Simulation summary

- SrMgAu in Pnma: r2SCAN DOS at the Fermi level 0.57 per eV per atom
- Ca3LaPt8 in R3m: r2SCAN DOS at the Fermi level 0.83 per eV per atom
- Y4AlSi4 in C2/m: r2SCAN DOS at the Fermi level 0.45 per eV per atom
- Mn3NiPd12 in P4/mmm: r2SCAN DOS at the Fermi level 0.87 per eV per atom
- Au2Ga in Cmc21: r2SCAN DOS at the Fermi level 0.16 per eV per atom
- KTaSe3 in P6_3mc: r2SCAN+rVV10 DOS at the Fermi level 0.12 per eV per atom
- CsMnUS3 in Cmcm: r2SCAN+rVV10 DOS at the Fermi level 0.21 per eV per atom
- Mg2Ir2Si3 in C2/m: r2SCAN DOS at the Fermi level 0.24 per eV per atom
- TaNb6W3 in P2_1/m: r2SCAN DOS at the Fermi level 0.95 per eV per atom
- Y3AgAu2Zn2In in Amm2: r2SCAN DOS at the Fermi level 0.62 per eV per atom
- Ca3Ni4Cu4 in I-43m: r2SCAN DOS at the Fermi level 0.18 per eV per atom
- K3Tl2S4 in C2/c: r2SCAN+rVV10 DOS at the Fermi level 0.48 per eV per atom
- TaNiIr in Cmcm: r2SCAN DOS at the Fermi level 0.53 per eV per atom
- Lu2ReB6 in Pbam: r2SCAN DOS at the Fermi level 0.19 per eV per atom
- CuGa5 in P21/m: r2SCAN DOS at the Fermi level 0.30 per eV per atom
- Ba2MgGa2 in C2/m: r2SCAN DOS at the Fermi level 0.67 per eV per atom
- Ti3ZnIn2 in P4/mmm: r2SCAN DOS at the Fermi level 0.45 per eV per atom
- ZnPtAsO6 in P-31c: r2SCAN DOS at the Fermi level 0.36 per eV per atom
- LaMgIr4 in F-43m: r2SCAN DOS at the Fermi level 1.12 per eV per atom
- Ni3Rh2 in Immm: r2SCAN DOS at the Fermi level 0.95 per eV per atom
- CrNi2Pt3 in Cmmm: r2SCAN DOS at the Fermi level 0.96 per eV per atom
- CaZnSn in P63mc: r2SCAN DOS at the Fermi level 0.085 per eV per atom
- La2RhPd in C2/m: r2SCAN DOS at the Fermi level 0.61 per eV per atom
- CaRhIr in Imma: r2SCAN DOS at the Fermi level 0.83 per eV per atom
- SrPt2AlSi in P4/nmm: r2SCAN DOS at the Fermi level 0.54 per eV per atom
- CaMg3Zn8 in P3m1: r2SCAN DOS at the Fermi level 0.28 per eV per atom
- ScAlSi in Pnma: r2SCAN DOS at the Fermi level 0.30 per eV per atom
- Sr5Ga2Sn in I4/mcm: r2SCAN DOS at the Fermi level 0.53 per eV per atom
- Ti4GaSnC2 in P-6m2: r2SCAN DOS at the Fermi level 0.32 per eV per atom
- Ti3PtAl2C in Fd-3m: r2SCAN DOS at the Fermi level 0.85 per eV per atom
- Cu2Cr3NbS8 in Pmna: r2SCAN DOS at the Fermi level 0.019 per eV per atom
- Sc12Co5Al in Immm: r2SCAN DOS at the Fermi level 0.74 per eV per atom